DFT results

| Crystal | Space group | Method | Result |
|---|---|---|---|
| Mn2NiAl3 | P4/mmm | DFT-r2SCAN | bulk modulus 104 GPa |
| C5H11NO2 | P21/c | DFT (LDA) | calculated band gap 5.83 eV |